DFT results

## NaAuTe (F-43m)
PBEsol results
unit cell volume (Z = 4): 293.4 Å³
volume per atom: 24.45 Å³

## Tm₅OsTe₄ (C2/m, no. 12)
r2SCAN+rVV10 results
cell volume (Z = 2): 550.8 Å³

## Ba4Mg2CuAuSn4 (Imm2)
PET-OMat-S (machine-learned potential) results
conventional cell volume (24 atoms): 809.2 Å³

## Ti₂WAl₅ (P4/mmm, no. 123)
RPBE results
unit-cell volume: 128.5 Å³
number of formula units Z: 1
volume per atom: 16.06 Å³

## FeCoS2 (P-4m2)
r2SCAN+D3(BJ) results
unit-cell volume: 61.86 Å³
number of formula units Z: 1
volume per atom: 15.46 Å³

## Fe₅Co₄Pt (P4/mmm, no. 123)
MACE-MPA-0 (machine-learned potential) results
unit cell volume: 121.6 Å³
number of atoms in the cell: 10
volume per atom: 12.16 Å³

## Sc2CuZn3 (R-3m)
r2SCAN results
volume of the unit cell (hexagonal axes): 288.9 Å³
number of atoms in the cell: 18

## Al₄Si (I4/m, no. 87)
MACE-MPA-0 (machine-learned potential) results
unit-cell volume (Z = 2): 157.7 Å³

## Zr3PbC (Cmcm)
r2SCAN results
cell volume V: 391.0 Å³
number of formula units Z: 4
volume per atom: 19.55 Å³

## L12 Ni₃Mn
PBE results
unit cell volume: 45.33 Å³
number of formula units Z: 1

## Sn₂Ge₅Se₇ (R3̄m, no. 166)
PET-OMAD-S (machine-learned potential) results
volume of the conventional unit cell (hexagonal axes): 955.2 Å³
number of atoms in the cell: 42

## beta-molybdenum ditelluride
r2SCAN+D3(BJ) results
unit cell volume: 308.7 Å³
number of atoms in the cell: 12

## YIr₃ (Pm3̄m, no. 221)
r2SCAN results
unit cell volume: 65.48 Å³
number of formula units Z: 1

## SrSnO₃ (strontium stannate) (R3̄, no. 148)
r2SCAN+rVV10 results
unit cell volume (hexagonal axes, 30 atoms): 436.9 Å³

## Li₄UO₅ (I4/m, no. 87)
PBEsol+SOC results
volume of the unit cell (Z = 2): 196.4 Å³

## InAlPAs (Pmm2, no. 25)
PET-OMat-S (machine-learned potential) results
volume of the unit cell: 99.29 Å³
number of formula units Z: 1
volume per atom: 24.82 Å³